Q: What does r2SCAN+rVV10 give for ZrGeSe₃S [Cmc2₁] (T/K = 300)?
A: The lattice thermal conductivity along the a axis within a single 100 nm grain is 10 W/(m·K), the lattice thermal conductivity κL of an individual 100 nm crystallite along the b axis is 0.57 W/(m·K) and the phonon thermal conductivity in the c direction inside one 100 nm grain is 2.3 W/(m·K).

Task: estimate the HSE06 result for the (001) surface of CaMnGe [P4/nmm] (top layer Ca, then Ge, from the bulk band edges).
Answer: surface EA 1.82 eV

Q: What does r2SCAN+SOC give for the (11-20) surface of MgCd2ZnS4 [R3m] (10.0 Å film) (remark: doubtful: it includes the strain energy of another functional's geometry)?
A: The E_surf is 0.49 J m-2.

Task: estimate the r2SCAN result for Sr₂SnO₂S₂ [C2/m].
Answer: wavenumber ν̃ of the most intense IR line 163 cm⁻¹, infrared intensity IIR of the strongest IR-active phonon 949 km/mol, ΣI_IR 3979 km/mol and highest LO frequency of the IR-active modes 672 cm⁻¹